Simulation summary

Calculations on Cd4 Mg2 Na3 P5 in P3m1 with r²SCAN yield a total spin moment per formula unit of 0.00 μB.
With r2SCAN+rVV10, we obtain for Pd2 S3 in Cmcm a total spin moment per formula unit of 0.00 μB.
Calculations on Li2HgFeF7 in Imma with r²SCAN yield a total spin moment per formula unit of 0.00 μB.
With r2SCAN+U, we obtain for Co1 F6 Fe1 in P2₁/c a total spin moment per formula unit of 0.00 μB.